CuCo2(PO4)2 (#2) was studied in r²SCAN+U, where its vibrational free energy (50 K) equals 87 meV/atom, its vibrational free energy (100 K) equals 85 meV/atom, its vibrational free energy (200 K) equals 78 meV/atom, its vibrational free energy (298 K) equals 64 meV/atom, its vibrational free energy (600 K) equals -11 meV/atom and its vibrational free energy (1000 K) equals -163 meV/atom.
Within DFT-r2SCAN, the Ti-W compound TiW7 (#229) is found to have a mean linear thermal expansion at 300 K of 4.7 ppm/K, a mean linear thermal expansion from 300 to 1000 K of 5.0 ppm/K, a fully quasi harmonic thermal expansion at 300 K of 4.8 ppm/K, an electrons part of thermal expansion of 0.1 ppm/K, a mean Gruneisen parameter at 300 K of 1.64 and a thermal pressure at 300 K of 4.1 MPa/K.
Within Boltzmann equation in PET-OMAD, on a structure that the potential relaxed and DFT didn't, the indium telluride In7Te10 (#155) (temperature: 300, grain: 50) is found to have a share of the lattice thermal conductivity that is tunnelling between modes at 300 K by the Boltzmann equation in a learned potential of 21.00 %, a share of the heat-carrying phonons' scattering that is by four-phonon collisions at 300 K by the Boltzmann equation in a learned potential of 18.0 %, a free path beyond which half of the heat is carried at 300 K by the Boltzmann equation in a learned potential of 30.0 nm, a lattice thermal conductivity along a at 300 K by the Boltzmann equation in a learned potential of 0.34 W/(m K), a lattice thermal conductivity along b at 300 K by the Boltzmann equation in a learned potential of 0.34 W/(m K) and a lattice thermal conductivity along c at 300 K by the Boltzmann equation in a learned potential of 0.52 W/(m K).
CsAlBP2O8(OH) (#14) was studied in DFT-r2SCAN, where its rms displacement along one axis at 0 K (Cs) equals 0.045 Å, its rms displacement along one axis at 0 K (Al) equals 0.044 Å, its rms displacement along one axis at 0 K (H) equals 0.147 Å, its rms displacement along one axis at 0 K (B) equals 0.051 Å, its rms displacement along one axis at 0 K (P) equals 0.039 Å and its rms displacement along one axis at 0 K (O) equals 0.056 Å.
Mg30CoVO32 (P4/mmm) was studied in r²SCAN+U, where its energy above hull equals 18 meV/atom and its density equals 3.75 g/cm³.
AgCuS (Cmcm) was studied in r²SCAN with spin–orbit coupling (remark: The undoped crystal's own electrons and holes change the coefficient by 10 μV/K or more up to 10¹⁹ per cm³ at 600 K and up to 10²⁰ at 900 K, and the second set's often at heavier doping and lower temperature too. Those values, of which some even have their sign reversed, hang on the gap, and on giving electrons and holes the same relaxation time. r2SCAN usually makes a gap too narrow. HSE06 gives these bands a gap of 1.04 eV), where its undoped conductivity over relaxation time (c, 300 K) equals 0.00056 ×10¹⁸ per Ω m s, its undoped conductivity over relaxation time (c, 600 K) equals 0.094 ×10¹⁸ per Ω m s and its undoped conductivity over relaxation time (c, 900 K) equals 0.70 ×10¹⁸ per Ω m s.
the lead tin selenide PbSnSe2 (#14) (temperature: 300) was studied in derived from AMSET without the carriers' screening of phonons (r²SCAN's bands fitted to HSE06's, with spin-orbit coupling), and from the phonons' Boltzmann equation (r²SCAN+rVV10), where its peak figure of merit with electrons at 600 K for the lattice scaled from 300 K equals 0.96.
Within DFT-r2SCAN, HfMn2Ga4 (I4/mmm) is found to have a sizes of spin moments (with spin-orbit coupling, Mn) of 3.24 μB.
Within DFT-PBEsol, the calcium gallium antimonide Ca4GaSb (#123) is found to have a volume of 32.6 Å³ per atom.
Bi3AsS2Se4 (#8) was studied in rVV10 (remark: without LO-TO splitting), where its highest zone-center phonon equals 220 cm⁻¹.
MgBeHg2S4 (I-42m) was studied in HISS, where its electron effective mass equals 0.21 electron masses.
Within r²SCAN+rVV10 shifted to the HSE06 gap, the potassium sodium thallium antimonide KNaTlSb (#216) is found to have a refractive index at long wavelengths of 3.86, an electronic permittivity of 14.9, a refractive index at 589 nm of 3.82, an onset of direct absorption at 1 per μm of 1.34 eV, a calculated onset above band gap of 1.01 eV and an onset of direct absorption at 10 per μm of 1.44 eV.